Calculated properties

crystal; space group; case; method; remark; result
Al2O3 glass; -; substitutional Ca on the Al site, mean across sites; HSE06; "this method missed its lab check; a learned potential made the glass; only 2 of 6 sites gave a value"; "vertical trap level above the valence band edge for q = 0 → -1 3.58 eV; vertical charge transition level below the CBM, charge 0 to -1 2.01 eV"
Ba2PtF6; Cmce; -; r²SCAN; -; "modulus of rigidity 12.2 GPa; Young's modulus 34.4 GPa; Poisson ratio (ν) 0.41; density ρ 5.85 g/cc; K 60.6 GPa; Ranganathan–Ostoja-Starzewski anisotropy index 1.2"